DFT results

When amorphous Ge10Se57S33 is calculated with r2SCAN+rVV10 (remark: a learned potential made the glass; this method failed its lab check; its conductivities tend to be low), the Allen–Feldman thermal conductivity κAF at T = 100 K is 0.118 W/m-K, the Allen–Feldman thermal conductivity κAF at T = 150 K is 0.123 W/m-K, the Allen–Feldman thermal conductivity κAF at T = 200 K is 0.125 W/m-K, the Allen–Feldman thermal conductivity κAF at T = 250 K is 0.126 W/m-K, the Allen–Feldman thermal conductivity κAF at T = 400 K is 0.128 W/m-K and the Allen–Feldman thermal conductivity κAF at T = 500 K is 0.128 W/m-K.

We ran r2SCAN+rVV10 on a-In₂O₃-SnO₂-WO₃ (39.4 mol% SnO₂ and 9.1 mol% WO₃, balance In₂O₃) (remark: a learned potential made the glass; this method failed its lab check; its conductivities tend to be low) and found that its Allen–Feldman thermal conductivity κAF at T = 600 K is 0.864 W/m-K.

We ran r2SCAN+rVV10 on a-Ge₂₇S₇₃ (remark: a learned potential made the glass; this method failed its lab check; its conductivities tend to be low) and found that its Allen–Feldman thermal conductivity κAF at T = 100 K is 0.140 W/m-K, its Allen–Feldman thermal conductivity κAF at T = 150 K is 0.158 W/m-K, its Allen–Feldman thermal conductivity κAF at T = 200 K is 0.168 W/m-K, its Allen–Feldman thermal conductivity κAF at T = 250 K is 0.174 W/m-K, its Allen–Feldman thermal conductivity κAF at T = 400 K is 0.182 W/m-K and its Allen–Feldman thermal conductivity κAF at T = 500 K is 0.184 W/m-K.

We ran r2SCAN+rVV10 on a-Al₂O₃-TiO₂ (43.9 mol% Al₂O₃, balance TiO₂) (remark: a learned potential made the glass; this method failed its lab check; its conductivities tend to be low) and found that its Allen–Feldman thermal conductivity κAF at T = 100 K is 0.550 W/m-K, its Allen–Feldman thermal conductivity κAF at T = 150 K is 0.864 W/m-K, its Allen–Feldman thermal conductivity κAF at T = 200 K is 1.10 W/m-K, its Allen–Feldman thermal conductivity κAF at T = 250 K is 1.28 W/m-K, its Allen–Feldman thermal conductivity κAF at T = 400 K is 1.57 W/m-K and its Allen–Feldman thermal conductivity κAF at T = 500 K is 1.66 W/m-K.

When a-Hf₀.₃₄Al₀.₃₁Si₀.₂₉La₀.₀₆OxNy (N/(N+O) = 0.13) is calculated with r2SCAN+rVV10 (remark: a learned potential made the glass; this method failed its lab check; its conductivities tend to be low), the Allen–Feldman thermal conductivity κAF at T = 600 K is 0.914 W/m-K.

We ran r2SCAN+rVV10 on amorphous Al₂O₃-doped HfO₂ (16.3 mol% Al₂O₃) (remark: a learned potential made the glass; this method failed its lab check; its conductivities tend to be low) and found that its Allen–Feldman thermal conductivity κAF at T = 600 K is 1.04 W/m-K.

When amorphous Zr53Sr47 oxynitride with 17% N is calculated with r2SCAN+rVV10 (remark: a learned potential made the glass; this method failed its lab check; its conductivities tend to be low), the Allen–Feldman thermal conductivity κAF at T = 100 K is 0.423 W/m-K, the Allen–Feldman thermal conductivity κAF at T = 150 K is 0.551 W/m-K, the Allen–Feldman thermal conductivity κAF at T = 200 K is 0.637 W/m-K, the Allen–Feldman thermal conductivity κAF at T = 250 K is 0.695 W/m-K, the Allen–Feldman thermal conductivity κAF at T = 400 K is 0.782 W/m-K and the Allen–Feldman thermal conductivity κAF at T = 500 K is 0.807 W/m-K.

We ran r2SCAN+rVV10 on a-ZnO-Ga₂O₃-SiO₂ (19 mol% Ga₂O₃ and 11.9 mol% SiO₂, balance ZnO) (remark: a learned potential made the glass; this method failed its lab check; its conductivities tend to be low) and found that its Allen–Feldman thermal conductivity κAF at T = 600 K is 0.819 W/m-K.

We ran r2SCAN+rVV10 on a-Si₀.₂₅Te₀.₅Se₀.₂₅ (remark: a learned potential made the glass; this method failed its lab check; its conductivities tend to be low) and found that its Allen–Feldman thermal conductivity κAF at T = 100 K is 0.107 W/m-K, its Allen–Feldman thermal conductivity κAF at T = 150 K is 0.113 W/m-K, its Allen–Feldman thermal conductivity κAF at T = 200 K is 0.116 W/m-K, its Allen–Feldman thermal conductivity κAF at T = 250 K is 0.117 W/m-K, its Allen–Feldman thermal conductivity κAF at T = 400 K is 0.119 W/m-K and its Allen–Feldman thermal conductivity κAF at T = 500 K is 0.120 W/m-K.

We ran r2SCAN+rVV10 on a-Ta₂O₅-Bi₂O₃-TiO₂ (31.5 mol% Bi₂O₃ and 14.8 mol% TiO₂, balance Ta₂O₅) (remark: a learned potential made the glass; this method failed its lab check; its conductivities tend to be low) and found that its Allen–Feldman thermal conductivity κAF at T = 100 K is 0.303 W/m-K, its Allen–Feldman thermal conductivity κAF at T = 150 K is 0.410 W/m-K, its Allen–Feldman thermal conductivity κAF at T = 200 K is 0.490 W/m-K, its Allen–Feldman thermal conductivity κAF at T = 250 K is 0.549 W/m-K, its Allen–Feldman thermal conductivity κAF at T = 400 K is 0.648 W/m-K and its Allen–Feldman thermal conductivity κAF at T = 500 K is 0.680 W/m-K.

When a-La₂O₃-SrO (43.8 mol% SrO, balance La₂O₃) is calculated with r2SCAN+rVV10 (remark: a learned potential made the glass; this method failed its lab check; its conductivities tend to be low), the Allen–Feldman thermal conductivity κAF at T = 100 K is 0.443 W/m-K, the Allen–Feldman thermal conductivity κAF at T = 150 K is 0.560 W/m-K, the Allen–Feldman thermal conductivity κAF at T = 200 K is 0.629 W/m-K, the Allen–Feldman thermal conductivity κAF at T = 250 K is 0.671 W/m-K, the Allen–Feldman thermal conductivity κAF at T = 400 K is 0.728 W/m-K and the Allen–Feldman thermal conductivity κAF at T = 500 K is 0.743 W/m-K.

When a-Ge₅₀S₃₀Si₁₁Sn₉ is calculated with r2SCAN+rVV10 (remark: a learned potential made the glass; this method failed its lab check; its conductivities tend to be low), the Allen–Feldman thermal conductivity κAF at T = 600 K is 0.276 W/m-K.

We ran r2SCAN+rVV10 on a-ZnO-ZrO₂-In₂O₃ (34.9 mol% ZrO₂ and 16.3 mol% In₂O₃, balance ZnO) (remark: a learned potential made the glass; this method failed its lab check; its conductivities tend to be low) and found that its Allen–Feldman thermal conductivity κAF at T = 100 K is 0.469 W/m-K, its Allen–Feldman thermal conductivity κAF at T = 150 K is 0.626 W/m-K, its Allen–Feldman thermal conductivity κAF at T = 200 K is 0.735 W/m-K, its Allen–Feldman thermal conductivity κAF at T = 250 K is 0.810 W/m-K, its Allen–Feldman thermal conductivity κAF at T = 400 K is 0.923 W/m-K and its Allen–Feldman thermal conductivity κAF at T = 500 K is 0.956 W/m-K.

When a-Si₀.₈₁Li₀.₁₂B₀.₀₇O₁.₇₈₅ is calculated with r2SCAN+rVV10 (remark: a learned potential made the glass; this method failed its lab check; its conductivities tend to be low), the Allen–Feldman thermal conductivity κAF at T = 600 K is 1.14 W/m-K.

We ran r2SCAN+rVV10 on amorphous Bi55Te45 oxide (remark: a learned potential made the glass; this method failed its lab check; its conductivities tend to be low) and found that its Allen–Feldman thermal conductivity κAF at T = 600 K is 0.540 W/m-K.

We ran r2SCAN+rVV10 on a-Sn₀.₆₃In₀.₂₉Ga₀.₀₈O₁.₈₁₅ (remark: a learned potential made the glass; this method failed its lab check; its conductivities tend to be low) and found that its Allen–Feldman thermal conductivity κAF at T = 600 K is 0.940 W/m-K.

We ran r2SCAN+rVV10 on a-Ga₂₉S₂₄Sb₁₈Se₂₉ (remark: a learned potential made the glass; this method failed its lab check; its conductivities tend to be low) and found that its Allen–Feldman thermal conductivity κAF at T = 100 K is 0.175 W/m-K, its Allen–Feldman thermal conductivity κAF at T = 150 K is 0.192 W/m-K, its Allen–Feldman thermal conductivity κAF at T = 200 K is 0.199 W/m-K, its Allen–Feldman thermal conductivity κAF at T = 250 K is 0.203 W/m-K, its Allen–Feldman thermal conductivity κAF at T = 400 K is 0.208 W/m-K and its Allen–Feldman thermal conductivity κAF at T = 500 K is 0.209 W/m-K.

We ran r2SCAN+rVV10 on a-Si₀.₃₈H₀.₃₅N₀.₂₇ (2.098 g/cm3) (remark: a learned potential made the glass; this method failed its lab check; its conductivities tend to be low) and found that its Allen–Feldman thermal conductivity κAF at T = 100 K is 0.305 W/m-K, its Allen–Feldman thermal conductivity κAF at T = 150 K is 0.431 W/m-K, its Allen–Feldman thermal conductivity κAF at T = 200 K is 0.522 W/m-K, its Allen–Feldman thermal conductivity κAF at T = 250 K is 0.591 W/m-K, its Allen–Feldman thermal conductivity κAF at T = 400 K is 0.718 W/m-K and its Allen–Feldman thermal conductivity κAF at T = 500 K is 0.763 W/m-K.

We ran r2SCAN+rVV10 on a-Ge₂₃Sb₁₈Se₄₁Si₁₈ (remark: a learned potential made the glass; this method failed its lab check; its conductivities tend to be low) and found that its Allen–Feldman thermal conductivity κAF at T = 100 K is 0.142 W/m-K, its Allen–Feldman thermal conductivity κAF at T = 150 K is 0.151 W/m-K, its Allen–Feldman thermal conductivity κAF at T = 200 K is 0.155 W/m-K, its Allen–Feldman thermal conductivity κAF at T = 250 K is 0.157 W/m-K, its Allen–Feldman thermal conductivity κAF at T = 400 K is 0.160 W/m-K and its Allen–Feldman thermal conductivity κAF at T = 500 K is 0.161 W/m-K.

We ran r2SCAN+rVV10 on a-Ta₂O₅-Ga₂O₃-TiO₂-SiO₂ (27.9 mol% Ta₂O₅, 20.6 mol% SiO₂ and 19.1 mol% Ga₂O₃, balance TiO₂) (remark: a learned potential made the glass; this method failed its lab check; its conductivities tend to be low) and found that its Allen–Feldman thermal conductivity κAF at T = 600 K is 0.839 W/m-K.

When a-Ge₂₅Se₃₅Te₄₀ is calculated with r2SCAN+rVV10 (remark: a learned potential made the glass; this method failed its lab check; its conductivities tend to be low), the Allen–Feldman thermal conductivity κAF at T = 600 K is 0.127 W/m-K.

We ran r2SCAN+rVV10 on a-Sb₀.₄S₀.₆ (remark: a learned potential made the glass; this method failed its lab check; its conductivities tend to be low) and found that its Allen–Feldman thermal conductivity κAF at T = 100 K is 0.169 W/m-K, its Allen–Feldman thermal conductivity κAF at T = 150 K is 0.195 W/m-K, its Allen–Feldman thermal conductivity κAF at T = 200 K is 0.209 W/m-K, its Allen–Feldman thermal conductivity κAF at T = 250 K is 0.216 W/m-K, its Allen–Feldman thermal conductivity κAF at T = 400 K is 0.226 W/m-K and its Allen–Feldman thermal conductivity κAF at T = 500 K is 0.228 W/m-K.

When a-La₂O₃-HfO₂ (46.2 mol% HfO₂, balance La₂O₃) is calculated with r2SCAN+rVV10 (remark: a learned potential made the glass; this method failed its lab check; its conductivities tend to be low), the Allen–Feldman thermal conductivity κAF at T = 100 K is 0.428 W/m-K, the Allen–Feldman thermal conductivity κAF at T = 150 K is 0.562 W/m-K, the Allen–Feldman thermal conductivity κAF at T = 200 K is 0.652 W/m-K, the Allen–Feldman thermal conductivity κAF at T = 250 K is 0.711 W/m-K, the Allen–Feldman thermal conductivity κAF at T = 400 K is 0.796 W/m-K and the Allen–Feldman thermal conductivity κAF at T = 500 K is 0.821 W/m-K.

We ran r2SCAN+rVV10 on a-La₀.₉Zr₀.₁OxNy (N/(N+O) = 0.39) (remark: a learned potential made the glass; this method failed its lab check; its conductivities tend to be low) and found that its Allen–Feldman thermal conductivity κAF at T = 600 K is 0.746 W/m-K.